Computed values

r²SCAN gives MoCrSi4 (P4/mmm) a states at the Fermi level of 0.060 per eV per atom.

r2SCAN+rVV10 predicts that BaAg<sub>4</sub>Sb<sub>3</sub> (P4/mmm) has a states at the Fermi level of 0.30 per eV per atom.

r²SCAN gives Zr<sub>2</sub>Ag<sub>2</sub>GeSiAs<sub>2</sub> (P-4m2) a states at the Fermi level of 0.18 per eV per atom.

r²SCAN gives Ag<sub>6</sub>Zn<sub>5</sub>Al (Cmmm) a states at the Fermi level of 0.23 per eV per atom.

r²SCAN gives Y<sub>6</sub>Al<sub>2</sub>Sn (Immm) a states at the Fermi level of 0.67 per eV per atom.

r²SCAN gives Ti<sub>4</sub>GeC<sub>3</sub> (P6<sub>3</sub>/mmc) a states at the Fermi level of 0.30 per eV per atom.

r²SCAN predicts that Sr<sub>5</sub>Rh<sub>2</sub>Ag (I4/mcm) has a states at the Fermi level of 0.66 per eV per atom.

r²SCAN gives NiSnTe (Pca21) a states at the Fermi level of 0.21 per eV per atom.

r²SCAN predicts that CaPd<sub>2</sub>AsP (I4mm) has a states at the Fermi level of 0.37 per eV per atom.

r²SCAN predicts that Rh<sub>12</sub>Si<sub>5</sub> (I4/m) has a states at the Fermi level of 0.83 per eV per atom.

r²SCAN gives ScMg<sub>2</sub>HfPd<sub>4</sub> (R-3m) a states at the Fermi level of 0.60 per eV per atom.

r²SCAN gives SrRh<sub>2</sub>Si (P6<sub>3</sub>/mmc) a states at the Fermi level of 0.44 per eV per atom.

r²SCAN gives Zr<sub>2</sub>Cu (C2/m) a states at the Fermi level of 0.93 per eV per atom.

r²SCAN predicts that Ti<sub>3</sub>ZnCN (P-3m1) has a states at the Fermi level of 0.42 per eV per atom.

r²SCAN predicts that Mg<sub>2</sub>ZrNbN<sub>4</sub> (P2/m) has a states at the Fermi level of 0.22 per eV per atom.

r2SCAN+U predicts that tetragonal MoO<sub>2</sub> has a states at the Fermi level of 0.096 per eV per atom.

r²SCAN gives CaTi<sub>2</sub>Ir<sub>3</sub> (P4/mmm) a states at the Fermi level of 0.49 per eV per atom.

r²SCAN predicts that Ca2Au5Ge3 (Ibam) has a states at the Fermi level of 0.34 per eV per atom.

r²SCAN gives Li<sub>3</sub>TiPt<sub>4</sub> (I4/mmm) a states at the Fermi level of 0.22 per eV per atom.

r²SCAN predicts that CoAuAl<sub>2</sub> (P4/mmm) has a states at the Fermi level of 0.17 per eV per atom.

r²SCAN gives Sc6MnNi5 (Pmma) a states at the Fermi level of 0.64 per eV per atom.

r2SCAN+rVV10 gives LiTl3Sb2Se6 (C2/m) a states at the Fermi level of 0.39 per eV per atom.

r²SCAN predicts that Ta<sub>4</sub>Nb<sub>2</sub>C<sub>3</sub>As<sub>3</sub> (C2/c) has a states at the Fermi level of 0.30 per eV per atom.

r²SCAN gives Au<sub>3</sub>Sn<sub>5</sub>Sb (P2/m) a states at the Fermi level of 0.32 per eV per atom.